Calculated properties

crystal  space group  functional  result
GaIn2Sb3  I-4m2  PET-MAD-S 1.6 (machine-learned potential)  conventional cell volume 395.2 Å³; number of formula units Z 2
Au4Ag4GaSn  C2  PET-MAD-S 1.6 (machine-learned potential)  cell volume 359.9 Å³; number of atoms in the cell 20
Ta3Ti4Al3Ca10Si10O50  P-1  DFT-r2SCAN  cell volume (Z = 1) 916.8 Å³; volume per atom 11.46 Å³
Zn9Rh2Ca3  Immm  DFT-r2SCAN  volume of the conventional unit cell (Z = 2) 497.6 Å³
Cs2KAg3O6  C2/m  DFT-PBEsol  conventional cell volume (Z = 4) 866.7 Å³
Ba2CaMoO6  Fm-3m  r2SCAN+rVV10  cell volume (Z = 4) 584.4 Å³
cubic SiB6  -  DFT-PBEsol  volume of the conventional unit cell 69.56 Å³; number of atoms in the cell 7
VZr2TaSi4  Pmmm  DFT-PBE  unit cell volume 129.8 Å³; number of formula units Z 1
Cu12Ga3Ge  P4/mmm  DFT-r2SCAN  unit cell volume (Z = 1) 195.0 Å³
InPdAu3  P3m1  PET-OMat-S (machine-learned potential)  unit cell volume (Z = 1) 101.6 Å³; volume per atom 20.32 Å³
Y2Bi12GeRuO24  R-3  DFT-r2SCAN  cell volume V (hexagonal axes) 1973 Å³; number of atoms in the cell 120
AlV5Ti2  P4/mmm  DFT-r2SCAN  conventional cell volume 121.9 Å³; number of formula units Z 1
ScYGe3S  Cmcm  DFT-r2SCAN  unit cell volume 472.1 Å³; number of atoms in the cell 24
GeC  P4_2/mnm  rev-vdW-DF2  unit-cell volume 103.8 Å³; number of formula units Z 4
rock-salt InN  -  PET-OMAD-S (machine-learned potential)  cell volume V (8 atoms) 100.6 Å³
Sr2SbAsH2  Pm  DFT-HSE06  volume of the conventional unit cell 146.9 Å³; number of formula units Z 1